Simulation summary

K3CaCd2F9 in P-3m1 | r²SCAN | V/N: 17.0 Å³/atom